r2SCAN meta-GGA run on NaGeNbO5 (space group P2_1/c) finished: Nb rms displacement from equilibrium along a, ⟨u_a²⟩^(1/2), at 298 K = 0.073 Å, square root of the b-axis mean-square displacement of Nb at 298 K = 0.068 Å, rms thermal displacement of Nb atoms parallel to c at 298 K = 0.067 Å, O rms displacement from equilibrium along a, ⟨u_a²⟩^(1/2), at 298 K = 0.094 Å, square root of the b-axis mean-square displacement of O at 298 K = 0.091 Å, rms thermal displacement of O atoms parallel to c at 298 K = 0.098 Å
r2SCAN meta-GGA run on Sc5ZrIn3 (space group P63/mcm) finished: ρλ along the worst axis = 73.3 ×10⁻¹⁶ Ω m², current spin polarisation P = 34 %